Compound  Space group  Method  Result
HgCdTe2  P-4m2  rev-vdW-DF2  unit cell volume (4 atoms) 146.1 Å³
GaSe8Zr4  R-3m  r2SCAN+rVV10  unit cell volume (hexagonal axes) 1000 Å³; number of formula units Z 3
Ti3Ta6MoW2  Immm  PBEsol  unit cell volume 402.2 Å³; number of atoms in the cell 24
Ag2Al3  I4/mmm  PBEsol  unit cell volume 165.8 Å³; number of formula units Z 2
Br2CsRb  P4/mmm  r2SCAN+rVV10  unit cell volume (4 atoms) 145.0 Å³
Cu6O8Zn  Fm-3m  GAM  unit cell volume (Z = 4) 797.7 Å³
alpha-NaFeO2-type HfN2Sr  -  r2SCAN  unit cell volume (hexagonal axes) 171.2 Å³; number of formula units Z 3
bismuth monotelluride  P63/mmc  r2SCAN  unit cell volume (Z = 2) 165.5 Å³